Simulation summary

crystal & space group & system & theory & remark & surface energy [J/m²] \\
\hline
KAsF6 & R-3, #148 & (14-50) slab & r2SCAN & - & 0.14 \\
ordered ScIn0.8Ga0.2 & P4/mmm, #123 & (101) slab, slab thickness = 9.4 Å & LDA & doubtful: it includes the strain energy of another functional's geometry & 1.60 \\
LaPtSi2 & Cmcm, #63 & (101) slab & r2SCAN & - & 1.33 \\
LiBeP & R3m, #160 & (0001) slab & r2SCAN & - & 0.55 \\
Ir3Rh2 & I4/mmm, #139 & (110) slab, slab thickness = 5.7 Å & HSE06 & doubtful: it includes the strain energy of another functional's geometry & 3.11 \\
TaVGe & Pnma & (010) surface, 6.8 Å film & r2SCAN & - & 2.69 \\
Hf2NiP & P21/m & (100) surface, ending in P over Hf & r2SCAN & - & 2.14 \\
chalcopyrite CuGaSe2 & - & (101) slab & r²SCAN+rVV10 & - & 0.62 \\